First-principles data

Crystal  Space group  Method  Result
S2 Tl1 Yb1  R-3m  r²SCAN  Yb–S nearest-neighbor distance 2.72 angstrom; Tl–S nearest-neighbor distance 3.19 angstrom
Pm2 Rb3 Sc1 Te6  C2/m  r2SCAN+rVV10  Sc–Te nearest-neighbor distance 2.99 angstrom; Pm–Te nearest-neighbor distance 3.15 angstrom; Rb–Te nearest-neighbor distance 3.58 angstrom
Ca3Ni8In4  P63mc  r²SCAN  NN Ni–Ni separation 2.38 angstrom; Ni–In nearest-neighbor distance 2.54 angstrom; Ca–Ni nearest-neighbor distance 3.13 angstrom
Bi1 Cu2 La1 O2 Se2  P4mm  r²SCAN  Bi–O nearest-neighbor distance 2.31 angstrom; La–O nearest-neighbor distance 2.40 angstrom; Cu–Se nearest-neighbor distance 2.47 angstrom
K5 Pa1 Se5  C2/m  r2SCAN+rVV10  Pa–Se nearest-neighbor distance 2.74 angstrom; K–Se nearest-neighbor distance 3.10 angstrom
La1 Rh2 Zr1  P4/mmm  r²SCAN  Zr–Rh nearest-neighbor distance 2.78 angstrom; La–Rh nearest-neighbor distance 3.19 angstrom
C18H14MnN8O4  P-1  r2SCAN+rVV10  O–H nearest-neighbor distance 0.98 angstrom; C–H nearest-neighbor distance 1.09 angstrom; C–N nearest-neighbor distance 1.16 angstrom; C–O nearest-neighbor distance 1.32 angstrom; NN C–C separation 1.39 angstrom; Mn–N nearest-neighbor distance 2.17 angstrom
Ga1 P1 Ta4  P4/mcc  r²SCAN  Ta–P nearest-neighbor distance 2.55 angstrom; NN Ga–Ga separation 2.56 angstrom